compound & space group & method & result \\
\hline
La$_2$PdPt$_2$ & Immm & DFT (r2SCAN) & mean Bader basin volume V$_{Bader}$ of La 20.8 Å³; mean Bader basin volume V$_{Bader}$ of Pd 22.4 Å³; mean Bader basin volume V$_{Bader}$ of Pt 25.7 Å³ \\
MnZn$_2$Al & P4/mmm & DFT (r2SCAN) & mean Bader basin volume V$_{Bader}$ of Mn 13.9 Å³; mean Bader basin volume V$_{Bader}$ of Zn 15.1 Å³; mean Bader basin volume V$_{Bader}$ of Al 11.2 Å³ \\
Cu$_2$WTe$_4$ & P$\bar{4}$2m & r²SCAN+rVV10 & mean Bader basin volume V$_{Bader}$ of Cu 15.4 Å³; mean Bader basin volume V$_{Bader}$ of W 18.4 Å³; mean Bader basin volume V$_{Bader}$ of Te 37.3 Å³ \\
Ti5NbIr6 & Immm & DFT (r2SCAN) & mean Bader basin volume V$_{Bader}$ of Ti 8.8 Å³; mean Bader basin volume V$_{Bader}$ of Nb 13.7 Å³; mean Bader basin volume V$_{Bader}$ of Ir 20.4 Å³ \\
ScZrAu2 & P4/mmm & DFT (r2SCAN) & mean Bader basin volume V$_{Bader}$ of Sc 10.4 Å³; mean Bader basin volume V$_{Bader}$ of Zr 15.6 Å³; mean Bader basin volume V$_{Bader}$ of Au 26.2 Å³ \\
BaPt$_2$Zn$_2$ & I4/mmm & DFT (r2SCAN) & mean Bader basin volume V$_{Bader}$ of Ba 24.1 Å³; mean Bader basin volume V$_{Bader}$ of Pt 25.8 Å³; mean Bader basin volume V$_{Bader}$ of Zn 14.4 Å³ \\
Ti3GaC & P2/m & DFT (r2SCAN) & mean Bader basin volume V$_{Bader}$ of Ti 11.7 Å³; mean Bader basin volume V$_{Bader}$ of Ga 23.8 Å³; mean Bader basin volume V$_{Bader}$ of C 13.2 Å³ \\
Mo$_2$Rh$_2$Pt$_5$ & C2/m & DFT (r2SCAN) & mean Bader basin volume V$_{Bader}$ of Mo 12.4 Å³; mean Bader basin volume V$_{Bader}$ of Rh 14.1 Å³; mean Bader basin volume V$_{Bader}$ of Pt 16.2 Å³ \\
La$_4$FeZn & C2/c & DFT (r2SCAN) & mean Bader basin volume V$_{Bader}$ of La 30.4 Å³; mean Bader basin volume V$_{Bader}$ of Fe 23.6 Å³; mean Bader basin volume V$_{Bader}$ of Zn 33.7 Å³ \\
LaNiRhSbP & P4/nmm & DFT (r2SCAN) & mean Bader basin volume V$_{Bader}$ of La 20.4 Å³; mean Bader basin volume V$_{Bader}$ of Ni 14.4 Å³; mean Bader basin volume V$_{Bader}$ of Rh 17.3 Å³; mean Bader basin volume V$_{Bader}$ of Sb 22.3 Å³; mean Bader basin volume V$_{Bader}$ of P 17.4 Å³ \\
RuAl$_3$ & P4$_2$/mnm & DFT (r2SCAN) & mean Bader basin volume V$_{Bader}$ of Ru 40.3 Å³; mean Bader basin volume V$_{Bader}$ of Al 9.6 Å³ \\
In$_3$O$_3$N & R$\bar{3}$m & DFT (r2SCAN) & mean Bader basin volume V$_{Bader}$ of In 13.1 Å³; mean Bader basin volume V$_{Bader}$ of O 14.0 Å³; mean Bader basin volume V$_{Bader}$ of N 14.4 Å³ \\
Rb$_2$KGa$_3$F$_{12}$ & R$\bar{3}$m & DFT (r2SCAN) & mean Bader basin volume V$_{Bader}$ of Rb 28.2 Å³; mean Bader basin volume V$_{Bader}$ of K 18.1 Å³; mean Bader basin volume V$_{Bader}$ of Ga 6.5 Å³; mean Bader basin volume V$_{Bader}$ of F 15.1 Å³ \\
Rb6Pd3Br4Cl8 & Amm2 & r²SCAN+rVV10 & mean Bader basin volume V$_{Bader}$ of Rb 27.0 Å³; mean Bader basin volume V$_{Bader}$ of Pd 22.9 Å³; mean Bader basin volume V$_{Bader}$ of Br 37.7 Å³; mean Bader basin volume V$_{Bader}$ of Cl 31.5 Å³ \\
Ca$_3$PuHf$_2$N$_6$ & C2/m & DFT (r2SCAN) & mean Bader basin volume V$_{Bader}$ of Ca 11.8 Å³; mean Bader basin volume V$_{Bader}$ of Pu 16.2 Å³; mean Bader basin volume V$_{Bader}$ of Hf 11.0 Å³; mean Bader basin volume V$_{Bader}$ of N 15.1 Å³ \\
La$_2$Ni$_3$Sn$_5$ & Ibam & DFT (r2SCAN) & mean Bader basin volume V$_{Bader}$ of La 23.0 Å³; mean Bader basin volume V$_{Bader}$ of Ni 16.8 Å³; mean Bader basin volume V$_{Bader}$ of Sn 24.1 Å³ \\
K$_2$Mg$_5$Pb$_3$ & I4/mmm & DFT (r2SCAN) & mean Bader basin volume V$_{Bader}$ of K 26.2 Å³; mean Bader basin volume V$_{Bader}$ of Mg 9.7 Å³; mean Bader basin volume V$_{Bader}$ of Pb 65.9 Å³ \\
Cs$_2$Ca$_2$Be$_3$F$_{12}$ & P2$_1$3 & DFT (r2SCAN) & mean Bader basin volume V$_{Bader}$ of Cs 35.4 Å³; mean Bader basin volume V$_{Bader}$ of Ca 11.8 Å³; mean Bader basin volume V$_{Bader}$ of Be 1.3 Å³; mean Bader basin volume V$_{Bader}$ of F 16.7 Å³ \\
Y$_2$NbRu$_5$B$_2$ & P4/mbm & DFT (r2SCAN) & mean Bader basin volume V$_{Bader}$ of Y 12.9 Å³; mean Bader basin volume V$_{Bader}$ of Nb 13.7 Å³; mean Bader basin volume V$_{Bader}$ of Ru 17.6 Å³; mean Bader basin volume V$_{Bader}$ of B 8.4 Å³ \\
Zr$_2$Fe$_7$ & C2/m & DFT (r2SCAN) & mean Bader basin volume V$_{Bader}$ of Zr 14.0 Å³; mean Bader basin volume V$_{Bader}$ of Fe 14.0 Å³ \\
BaSnGe$_3$O$_9$ & P$\bar{6}$c2 & DFT (r2SCAN) & mean Bader basin volume V$_{Bader}$ of Ba 27.2 Å³; mean Bader basin volume V$_{Bader}$ of Sn 9.6 Å³; mean Bader basin volume V$_{Bader}$ of Ge 8.0 Å³; mean Bader basin volume V$_{Bader}$ of O 16.4 Å³ \\
CuIn$_4$SbS$_8$ & R3m & DFT (r2SCAN) & mean Bader basin volume V$_{Bader}$ of Cu 15.6 Å³; mean Bader basin volume V$_{Bader}$ of In 16.2 Å³; mean Bader basin volume V$_{Bader}$ of Sb 19.3 Å³; mean Bader basin volume V$_{Bader}$ of S 27.1 Å³ \\
Remeika phase Sm$_3$Co$_4$Sn$_{13}$ & - & DFT (r2SCAN) & mean Bader basin volume V$_{Bader}$ of Sm 19.4 Å³; mean Bader basin volume V$_{Bader}$ of Co 15.2 Å³; mean Bader basin volume V$_{Bader}$ of Sn 24.2 Å³ \\
tetragonal NdPd₂O₄ & I4₁/a, #88 & DFT (r2SCAN) & mean Bader basin volume V$_{Bader}$ of Nd 15.4 Å³; mean Bader basin volume V$_{Bader}$ of Pd 13.8 Å³; mean Bader basin volume V$_{Bader}$ of O 11.2 Å³ \\